DFT results

rVV10 run on TaNb2S2Se4 (P3m1) finished: unit cell volume (9 atoms) = 196.2 Å³
r²SCAN+rVV10 run on ScZrTc (P4/mmm) finished: unit cell volume = 117.5 Å³, number of formula units Z = 2
r²SCAN+rVV10 run on KLaVO4 (P4/nmm) finished: unit cell volume (14 atoms) = 201.2 Å³
DFT-PBEsol run on rutile-type RhO2 finished: unit cell volume = 61.38 Å³, number of formula units Z = 2, volume per atom = 10.23 Å³